HgIrF6 in R-3 by DFT-HSE06 → maximum absolute site-projected moment within Ir spheres 0.55 μB
Ba2MnReO6 in Fm-3m by DFT-HSE06 → maximum absolute site-projected moment within Mn spheres 4.23 μB, maximum absolute site-projected moment within Re spheres 0.40 μB
K2Na4Fe2O5 in P42/mnm by DFT-HSE06 → maximum absolute site-projected moment within Fe spheres 3.22 μB, maximum absolute site-projected moment within O spheres 0.14 μB
K2VCl4F in P4/mmm by DFT-HSE06 → maximum absolute site-projected moment within V spheres 1.54 μB
Ba4YSn3O12 in Im-3m by DFT-HSE06 → maximum absolute site-projected moment within O spheres 0.10 μB
AgCd3Zr3F20 in P63/m by DFT-HSE06 → maximum absolute site-projected moment within Ag spheres 0.60 μB
NaLiMnO3 in C2/m by DFT-HSE06 → maximum absolute site-projected moment within Mn spheres 2.67 μB
UVF6 in Fm-3m by DFT-HSE06 → maximum absolute site-projected moment within V spheres 2.26 μB, maximum absolute site-projected moment within U spheres 1.70 μB
LiCu2PdCl6 in P1 by DFT-HSE06 → maximum absolute site-projected moment within Cu spheres 0.56 μB
Yb2CoIrO6 in C2/m by DFT-HSE06 → maximum absolute site-projected moment within Co spheres 2.54 μB, maximum absolute site-projected moment within Yb spheres 0.98 μB, maximum absolute site-projected moment within Ir spheres 0.48 μB
NaZnVF6 in P-31c by DFT-HSE06 → maximum absolute site-projected moment within V spheres 1.56 μB
Tl5CrBr8 in Cmmm by DFT-HSE06 → maximum absolute site-projected moment within Cr spheres 2.92 μB
Pb2OsO5 in Immm by DFT-HSE06 → maximum absolute site-projected moment within Os spheres 0.88 μB
Mo2P4O15 in P21 by DFT-HSE06 → maximum absolute site-projected moment within Mo spheres 0.41 μB
Eu2Mn(BO3)2 in C2/m by DFT-HSE06 → maximum absolute site-projected moment within Eu spheres 6.81 μB, maximum absolute site-projected moment within Mn spheres 4.26 μB
BaYFeO4 in Pnma by DFT-HSE06 → maximum absolute site-projected moment within Fe spheres 3.95 μB, maximum absolute site-projected moment within O spheres 0.12 μB
CsNiBr4 in C2/m by DFT-HSE06 → maximum absolute site-projected moment within Ni spheres 1.37 μB, maximum absolute site-projected moment within Br spheres 0.15 μB
MgTiF5 in C2/c by DFT-HSE06 → maximum absolute site-projected moment within Ti spheres 0.69 μB
Ni2MnGeO6 in R3 by DFT-HSE06 → maximum absolute site-projected moment within Mn spheres 2.65 μB, maximum absolute site-projected moment within Ni spheres 1.69 μB, maximum absolute site-projected moment within O spheres 0.10 μB
K3TlMn2Br9 in P-3m1 by DFT-HSE06 → maximum absolute site-projected moment within Mn spheres 4.43 μB, maximum absolute site-projected moment within Tl spheres 0.21 μB
BaMnP2O7 in P21/c by DFT-HSE06 → maximum absolute site-projected moment within Mn spheres 4.19 μB
ZnCrF5 in C2/c by DFT-HSE06 → maximum absolute site-projected moment within Cr spheres 2.42 μB
Ni2MnSnO6 in R3 by DFT-HSE06 → maximum absolute site-projected moment within Mn spheres 2.69 μB, maximum absolute site-projected moment within Ni spheres 1.69 μB
Ba3YZr2O9 in P-3m1 by DFT-HSE06 → maximum absolute site-projected moment within O spheres 0.13 μB
SrIrO3 in R-3c by DFT-HSE06 → maximum absolute site-projected moment within Ir spheres 0.50 μB, maximum absolute site-projected moment within O spheres 0.11 μB
AlW4S8 in F-43m by DFT-HSE06 → maximum absolute site-projected moment within W spheres 0.16 μB
RaFeCl4 in I4122 by DFT-HSE06 → maximum absolute site-projected moment within Fe spheres 3.51 μB
4Hc-TaSe2 in P63mc by DFT-HSE06 → maximum absolute site-projected moment within Ta spheres 0.44 μB
Li2FeOsO6 in R3 by DFT-HSE06 → maximum absolute site-projected moment within Fe spheres 3.92 μB, maximum absolute site-projected moment within Os spheres 0.43 μB, maximum absolute site-projected moment within O spheres 0.11 μB
RbNaTcO4 in I-4 by DFT-HSE06 → maximum absolute site-projected moment within Tc spheres 0.44 μB
MgRhF6 in P312 by DFT-HSE06 → maximum absolute site-projected moment within Rh spheres 0.62 μB
Sr3AtO7 in Cm by DFT-HSE06 → maximum absolute site-projected moment within O spheres 0.85 μB